K2RbAsO4 (#121) by r2SCAN meta-GGA → quadrupole coupling size (K) 7.12 MHz, highest NQR line (K) 3.56 MHz, field gradient Vzz (As) 0.90 ×10²¹ V/m², field gradient's asymmetry (As) 0.00, quadrupole coupling size (As) 6.79 MHz, highest NQR line (As) 3.40 MHz
CuCa2P2 (#12) by r2SCAN meta-GGA → wavelength (dip in reflectance) 630 nm, reflectance (dip in reflectance) 34 %
γ-InSe by optB86b-vdW → computed smallest direct gap 0.225 eV; vs experiment: smallest direct gap 1.35 eV (rhombohedral)
Ni7B3 (#186) by r2SCAN meta-GGA → interband ε2 (0.5 eV) 118, interband ε2 (0.75 eV) 67, interband ε2 (1 eV) 37, interband ε2 (1.25 eV) 28, interband ε2 (1.5 eV) 20, interband ε2 (2 eV) 17